{"compound": "MnZn", "space_group": "P4/mmm, no. 123", "method": "MACE-MPA-0 (machine-learned potential)", "unit-cell volume (2 atoms) [Å³]": 27.14}
{"compound": "Sc2TiAl", "space_group": "P3m1", "method": "r2SCAN", "unit-cell volume (72 atoms) [Å³]": 1459}
{"compound": "Zn2SiTe4", "space_group": "P-42m, no. 111", "method": "r²SCAN+rVV10", "unit-cell volume (Z = 1) [Å³]": 217.8}
{"compound": "rutile TiO2", "space_group": "P42/mnm", "method": "PBE", "unit-cell volume (Z = 2) [Å³]": 64.19, "volume per atom [Å³]": 10.70}
{"compound": "CaCu4As2", "space_group": "P42/mnm", "method": "r2SCAN", "unit-cell volume (14 atoms) [Å³]": 217.2}
{"compound": "Mg3Ge3V2O12", "space_group": "R3, no. 146", "method": "r²SCAN+U", "unit-cell volume (hexagonal axes, Z = 3) [Å³]": 589.2, "volume per atom [Å³]": 9.820}
{"compound": "Mo3ReSe8", "space_group": "Pmm2, no. 25", "method": "GFN1-xTB (tight binding)", "remark": "doubtful: it relaxed to a cell whose proportions differ from the given one's by over 8%", "unit-cell volume (Z = 1) [Å³]": 237.4}
{"compound": "SrPdAl5", "space_group": "P4/mmm", "method": "r2SCAN", "unit-cell volume [Å³]": 136.6, "number of atoms in the cell": 7}
{"compound": "MgCdZnO3", "space_group": "P3m1, no. 156", "method": "r2SCAN", "unit-cell volume (6 atoms) [Å³]": 63.90, "volume per atom [Å³]": 10.65}
{"compound": "In3S4", "space_group": "C2/m, no. 12", "method": "MS0", "unit-cell volume (14 atoms) [Å³]": 326.7}
{"compound": "cesium silver bismuth chloride double perovskite", "space_group": "Fm-3m, no. 225", "method": "r²SCAN-L", "unit-cell volume (Z = 4) [Å³]": 1264}
{"compound": "Ga2BNP2", "space_group": "Cm, no. 8", "method": "vdW-DF2", "unit-cell volume (Z = 2) [Å³]": 185.0, "volume per atom [Å³]": 15.42}
{"compound": "Ba3SnSi3Se", "space_group": "Cc, no. 9", "method": "r²SCAN+rVV10", "unit-cell volume (32 atoms) [Å³]": 1008}
{"compound": "NaGeSb", "space_group": "P6_3mc, no. 186", "method": "vdW-DF3-opt2", "unit-cell volume [Å³]": 166.1, "number of atoms in the cell": 6}
{"compound": "BeICl", "space_group": "I2_12_12_1, no. 24", "method": "r²SCAN+rVV10", "unit-cell volume (12 atoms) [Å³]": 323.8}
{"compound": "Pb3SnHg2Te6", "space_group": "Cmmm, no. 65", "method": "MACE-MPA-0 (machine-learned potential)", "unit-cell volume (24 atoms) [Å³]": 796.1, "volume per atom [Å³]": 33.17}